Computed values

At the AMSET without the carriers' screening of phonons (r2SCAN's bands fitted to HSE06's, with spin-orbit coupling) level, ordered Sn₀.₅Ge₀.₅Te [R3m, #160] (temperature: 600, bands: hse06, carriers: electrons, doping: 19) shows a fraction of electron scattering due to polar phonons in the pure crystal at 600 K of 71 %, an inverse electron lifetime due to polar phonons in the impurity-free crystal at 600 K of 38.2 per ps, an electrical conductivity at an electron concentration of 10¹⁹ cm⁻³ and 600 K (AMSET) of 136 S/cm and a Seebeck coefficient calculated with AMSET at 600 K and an electron concentration of 10¹⁹ cm⁻³ of -362 uV/K.